Formula	Symmetry	Method	Strain at the best match to 4H-SiC(0001) that keeps its symmetry [%]	Smallest cell that fits 4H-SiC(0001) within 2% [Å²]	Strain at the best simple match to 4H-SiC(0001) that keeps its symmetry [%]	Strain at the best simple match to 4H-SiC(0001) [%]
Cs₃ScNb₂O₈	P-3m1	DFT-r2SCAN	0.4	33	0.4	0.4